First-principles data

AuGe2 [C2/c] by r2SCAN → hull distance 112 meV per atom, cohesion energy 3.62 eV per atom, density of states at the Fermi energy 0.35 per eV per atom, unrenormalised electronic heat capacity coefficient 2.46 mJ/(mol K²), density 8.44 g/cc, formation energy with SOC 0.104 eV per atom
delta′-NbN [P63/mmc] by PBEsol+DMFT → Sommerfeld coefficient γ 1.050 mJ/(mol K²); vs observed: NbN (phase not stated): Sommerfeld coefficient 2.6 mJ/(mol K²) (low-temperature specific heat)
Ni12Pt2Si7 [P-6] by r2SCAN → hull distance 57 meV per atom, cohesion energy 5.26 eV per atom, density of states at the Fermi energy 0.38 per eV per atom, unrenormalised electronic heat capacity coefficient 18.9 mJ/(mol K²), density 9.06 g/cc, formation energy with SOC -0.502 eV per atom
Ca2PtO4 [Cmmm] by r2SCAN → isochoric heat capacity C_V at T = 50 K 17.5 J/(mol K), isochoric heat capacity C_V at T = 100 K 49.7 J/(mol K), isochoric heat capacity C_V at T = 200 K 106.4 J/(mol K), isochoric heat capacity C_V at T = 298 K 135.8 J/(mol K), isochoric heat capacity C_V at T = 600 K 163.1 J/(mol K), isochoric heat capacity C_V at T = 1000 K 170.1 J/(mol K)
TiTa6W [Pm-3] by PBEsol+DMFT → Sommerfeld coefficient γ 11.248 mJ/(mol K²)
amorphous (Hf0.91Te0.09)O2 by r²SCAN+rVV10 (remark: a learned potential made the glass) → phonon contribution to the entropy at 300 K 2.48 k_B per atom, zero-point energy per atom 67.1 meV per atom
CaCo4Sn6 [I-42m], (001) slab, 4.6 Å thick by PBEsol+DMFT → Sommerfeld coefficient γ 62.69 mJ/(mol K²)
Hf2Rh5AlB2 [P4/mbm] by r2SCAN → hull distance 51 meV per atom, cohesion energy 6.53 eV per atom, density of states at the Fermi energy 0.40 per eV per atom, unrenormalised electronic heat capacity coefficient 9.3 mJ/(mol K²), density 11.5 g/cc, formation energy with SOC -0.944 eV per atom
VPd6In [P4/mmm] by PBEsol+DMFT → Sommerfeld coefficient γ 30.864 mJ/(mol K²)
wadeite-type Rb2TiSi3O9 by r2SCAN → isochoric heat capacity C_V at T = 50 K 54 J/(mol K), isochoric heat capacity C_V at T = 100 K 116 J/(mol K), isochoric heat capacity C_V at T = 200 K 202 J/(mol K), isochoric heat capacity C_V at T = 298 K 255 J/(mol K), isochoric heat capacity C_V at T = 600 K 330 J/(mol K), isochoric heat capacity C_V at T = 1000 K 356 J/(mol K)
Cr8N [P42/mnm] by r2SCAN → hull distance 104 meV per atom, cohesion energy 3.72 eV per atom, density of states at the Fermi energy 0.47 per eV per atom, unrenormalised electronic heat capacity coefficient 9.90 mJ/(mol K²), density 6.52 g/cc
ZrTiCuGa [F-43m] by r2SCAN → hull distance 104 meV per atom, cohesion energy 4.61 eV per atom, density of states at the Fermi energy 0.37 per eV per atom, unrenormalised electronic heat capacity coefficient 3.52 mJ/(mol K²), density 6.81 g/cc
Nb2Ru4Zn3 [P-3m1] by r2SCAN → hull distance 27 meV per atom, cohesion energy 5.00 eV per atom, density of states at the Fermi energy 0.31 per eV per atom, unrenormalised electronic heat capacity coefficient 6.57 mJ/(mol K²), density 10.02 g/cc
CaGeF [R-3m] by r2SCAN → phonon contribution to the entropy (T = 50 K) 6.3 J/(mol K), phonon contribution to the entropy (T = 100 K) 24.9 J/(mol K), phonon contribution to the entropy (T = 200 K) 61.5 J/(mol K), phonon contribution to the entropy (T = 298 K) 87.9 J/(mol K), phonon contribution to the entropy (T = 600 K) 138.0 J/(mol K), phonon contribution to the entropy (T = 1000 K) 175.8 J/(mol K)
Sc2Ti3Si4 [P21/c] by r²SCAN+DMFT at 600 K with a fixed double counting → magnetic-ion PDOS normalized to the total DOS at the poorer DMFT gap edge (0 when the gap is absent or determined by a wide band) 0.00 %, electronic heat capacity coefficient by DMFT 17.19 mJ/(mol K²)
Y3Ru2Ge2 [Pbcm] by r2SCAN → hull distance 12 meV per atom, cohesion energy 5.42 eV per atom, density of states at the Fermi energy 0.40 per eV per atom, unrenormalised electronic heat capacity coefficient 6.58 mJ/(mol K²), density 7.05 g/cc
Ni2CuSn [Fm-3m], +1% uniaxial strain along [110] by PBEsol+DMFT → Sommerfeld coefficient γ 5.884 mJ/(mol K²)
cubic ZrN by a learned potential, quasi-harmonic to first order, at constant pressure, without any electrons' part, on a structure that the potential relaxed and DFT didn't → constant-pressure heat capacity at 300 K from a machine-learning potential 39.4 J/(mol K); vs observed: heat capacity 40.38 J/(mol K) (NaCl type, 298.16 K)
amorphous indium-germanium-selenium (19 at.% In, 47 at.% Ge and 34 at.% Se) by r²SCAN+rVV10 (remark: a learned potential made the glass) → phonon contribution to the entropy at 300 K 4.81 k_B per atom, zero-point energy per atom 26.3 meV per atom
CuPdAs [P4/nmm], with the lattice vectors of RhPdAs by PBEsol+DMFT → Sommerfeld coefficient γ 3.303 mJ/(mol K²)
Ce2VWN6 [P21/c] by r2SCAN → hull distance 26 meV per atom, cohesion energy 6.19 eV per atom, density of states at the Fermi energy 0.34 per eV per atom, unrenormalised electronic heat capacity coefficient 7.9 mJ/(mol K²), density 8.54 g/cc, formation energy with SOC -1.259 eV per atom
ordered Hf1.5Zr0.5Mn [P4/mmm] by r2SCAN → hull distance 114 meV per atom, cohesion energy 5.20 eV per atom, density of states at the Fermi energy 0.82 per eV per atom, unrenormalised electronic heat capacity coefficient 5.82 mJ/(mol K²), density 10.35 g/cc, formation energy with SOC 0.005 eV per atom
Cu3ZnCr8Se16 [R3m] by r2SCAN → phonon contribution to the entropy (T = 50 K) 81 J/(mol K), phonon contribution to the entropy (T = 100 K) 294 J/(mol K), phonon contribution to the entropy (T = 200 K) 661 J/(mol K), phonon contribution to the entropy (T = 298 K) 916 J/(mol K), phonon contribution to the entropy (T = 600 K) 1386 J/(mol K), phonon contribution to the entropy (T = 1000 K) 1739 J/(mol K)
C14 Laves phase ThTc2 by r2SCAN → isochoric heat capacity C_V at T = 50 K 30.9 J/(mol K), isochoric heat capacity C_V at T = 100 K 55.8 J/(mol K), isochoric heat capacity C_V at T = 200 K 69.0 J/(mol K), isochoric heat capacity C_V at T = 298 K 72.0 J/(mol K), isochoric heat capacity C_V at T = 600 K 74.1 J/(mol K), isochoric heat capacity C_V at T = 1000 K 74.7 J/(mol K)